Simulation summary

## orthorhombic Ti3La2Cs2O10 (#42)
r²SCAN+SOC results
spin-splitting energy ΔE (VB): 0.00 meV
spin-splitting energy ΔE (CB): 0.00 meV

## amorphous Hf74Si18Mg8 oxide
r²SCAN+rVV10 results
remark: a learned potential made the glass
electronic dielectric constant: 3.82
ε_s: 15.0

## cubic V4N (#221)
MS-PBEl results
N(E) within ~0.2 eV of E_F: 1.161 states/eV per atom

## rhombohedral ordered Ga0.5Al0.5O (#166), 300 K
r2SCAN results
remark: These force constants put the top of the spectrum at 736 cm⁻¹, where frozen waves give 822, so the fit is doubtful
median group velocity of heat-carrying phonons along the direction of lowest thermal conductivity: 4.1 km/s
median lifetime of heat-carrying phonons along the direction of lowest thermal conductivity: 46 ps

## K3Y2ScS6 (C2/m)
r²SCAN+rVV10 results
electron effective mass along the b axis: 0.57 m_0
effective mass m_n* for electrons 5° away from the a axis: 0.61 m_0
electron effective mass at 5° from the normal to the ab plane: 0.88 m_0

## monoclinic Mn2CoSr8N8 (#12)
r2SCAN results
electric field gradient V_zz at Co: -2.88 ×10²¹ V/m²
asymmetry parameter of the electric field gradient at Co: 0.12
Co NQCC (absolute value): 29.2 MHz
highest ν_NQR(Co): 6.25 MHz
electric field gradient V_zz at Mn: -2.12 ×10²¹ V/m²
asymmetry parameter of the electric field gradient at Mn: 0.07

## orthorhombic Pd3SrO6 (#65)
r2SCAN results
formation energy per atom: -1.09 eV per atom

## cubic RhBiS (#198)
r2SCAN results
remark: without LO-TO splitting
highest optical phonon frequency at Γ: 312 cm⁻¹

## orthorhombic RhK2CsCl6 (#59)
r²SCAN+rVV10 results
formation energy per atom: -1.73 eV per atom

## amorphous In58Zn25Si17 oxide
r²SCAN+rVV10 results
remark: a learned potential made the glass
mass per unit volume: 5.870 g/cm3
Young's modulus: 96.619 GPa
cation coordination number (mean): 4.992
bond length (mean): 2.046 Å
energy of formation from the elements: -1.987 eV per atom

## La3ScO6 (R-3)
r2SCAN results
bulk/shear modulus ratio: 2.87
longitudinal wave velocity: 5.82 km/s
shear wave velocity: 2.84 km/s
mean sound velocity v_m: 3.19 km/s
characteristic Debye temperature Θ: 373 K
minimum lattice thermal conductivity: 0.99 W/m·K

## monoclinic Al3Sc4Y2N3 (#15)
r2SCAN results
N_4d(E_F) of Y in states/(eV·Y atom): 0.34
N_3d(E_F) of Sc in states/(eV·Sc atom): 0.32
N_3p(E_F) of Al in states/(eV·Al atom): 0.10
N_2p(E_F) of N in states/(eV·N atom): 0.013

## BaBi2Ta2O9 (Cmc21)
r2SCAN results
electric field gradient V_zz at Ba: 1.33 ×10²¹ V/m²
asymmetry parameter of the electric field gradient at Ba: 0.74
Ba NQCC (absolute value): 7.61 MHz
highest ν_NQR(Ba): 4.14 MHz
electric field gradient V_zz at Bi: -53.9 ×10²¹ V/m²
asymmetry parameter of the electric field gradient at Bi: 0.34

## monoclinic DyNa3I6 (#5)
r²SCAN+rVV10 results
remark: 4f levels left out
computed bandgap: 3.71 eV

## rhombohedral BiSrCdAsO6 (#146)
PBEsol results
minimum optical phonon frequency ω_min at the Γ point (imaginary modes negative): 93.24 cm⁻¹

## LiSn2SbTe4 (P2/m)
r²SCAN+rVV10 results
color coordinate L*: 84
redness (a*): 0.00
CIELAB b*: 6
C*_ab: 6

## tetragonal AgLaOS(001)/tetragonal NaMgAs(001) stack
r²SCAN+rVV10 results
minimum distance across the interface d_min: 2.49 Å

## EuVSi2O7 (C2)
HSE06 results
computed bandgap: 1.16 eV

## GdPtGe2 (Immm)
r2SCAN results
average volume per atom: 19.6 Å3/atom

## monoclinic AuCsCl4 (#15)
r²SCAN+SOC results
thermopower of the undoped material at 900 K assuming DOS-proportional scattering: -375 uV/K

## wurtzite-stannite Cu2HgSiSe4(110)/tetragonal Bi2O2Se(112) interface
r²SCAN+rVV10 with HSE06 band edges results
valence-band edge of Cu2HgSiSe4 above that of Bi2O2Se: 0.50 eV

## monoclinic Zn2HgCdSe4 (#8), +1% [100] uniaxial strain
HSE06 results
minimum optical phonon frequency ω_min at the Γ point (imaginary modes negative): 28.97 cm⁻¹

## Mg2ScNbN4 (P2/m)
r2SCAN results
Bader volume averaged over Mg sites: 4.8 Å3
Bader volume averaged over Sc sites: 8.2 Å3
Bader volume averaged over Nb sites: 9.7 Å3
Bader volume averaged over N sites: 14.5 Å3

## trigonal IrAlMnO6 (#163)
r²SCAN+U results
Bader volume averaged over Mn sites: 7.2 Å3
Bader volume averaged over Al sites: 3.1 Å3
Bader volume averaged over Ir sites: 10.8 Å3
Bader volume averaged over O sites: 10.8 Å3